Calculated properties

monoclinic disilver carbonate by r2SCAN+rVV10 (remark: with a line 77% as strong at 132 cm⁻¹) → position of the strongest Raman peak between 120 and 400 cm⁻¹ 124 1/cm